* AgMg(110)/C49-type titanium disilicide (111) interface: r²SCAN+rVV10 work of separation 1.73 J/m², work of adhesion (at most twice the metal's surface energy) 1.73 J/m², contact angle 54 degrees, spacing 2.01 Å
* antimony(0001) [R-3m] on top of boron nitride (110) [F-43m]: r²SCAN+rVV10 (remark: this method failed a lab check: work of separation) work of separation 0.278 J/m²
* magnesium germanium phosphide (001) [I-42d] on top of cadmium tin phosphide (100) [I-42d]: r²SCAN+rVV10 work of separation 2.51 J/m², shortest distance across 2.28 Å
* ditungsten boride (101) [I4/mcm] on top of antimony telluride (0001) [R-3m]: r²SCAN+rVV10 (remark: this method failed a lab check: work of separation) work of separation 2.06 J/m²
* lithium(100) [Im-3m] on top of titanium nitride (100) [Fm-3m]: r²SCAN+rVV10 work of separation 1.45 J/m², shortest distance across 1.94 Å, contact potential 0.244 eV
* CdZnTe2(100) [P-4m2] [zincblende (110)] on top of HgCdTe2(112) [P-4m2] [zincblende (110)], coincidence cell 4: r²SCAN+rVV10 work of separation 0.72 J/m², shortest distance across 2.64 Å, interface dipole 0.15 eV
* Ba2ZnN2(001) [I4/mmm] on top of potassium fluoride (100) [Fm-3m]: r²SCAN+rVV10 work of separation 0.40 J/m², shortest distance across 2.83 Å, interface dipole 1.25 eV
* Rb2PtC2(11-20) [P-3m1] on top of Mg4Ta2O9(0001) [P-3c1]: r²SCAN+rVV10 work of separation 1.22 J/m², shortest distance across 2.26 Å, interface dipole 0.986 eV
* Fm-3m YSe(100) on P63/mmc Ti2GaC(0001): r²SCAN+rVV10 work of separation 2.19 J/m², shortest distance across 2.61 Å, contact potential -2.10 eV
* P63/mmc Ta2GaC(0001) on Fm-3m NiSi2(110): r²SCAN+rVV10 work of separation 4.38 J/m², shortest distance across 2.52 Å, contact potential 0.41 eV
* TmTl(110) [Pm-3m] on top of terbium(10-11) [P63/mmc]: r²SCAN+rVV10 work of separation 2.04 J/m², shortest distance across 3.00 Å, contact potential 0.62 eV
* magnesium(0001) [P63/mmc] on top of Nb3B4(001) [Immm]: r²SCAN+rVV10 work of separation 2.74 J/m², shortest distance across 2.74 Å, contact potential -0.155 eV